ordered SiTeSe0.5S0.5 in C2 by r²SCAN+rVV10 -> volume of the unit cell 696.7 Å³, number of atoms in the cell 24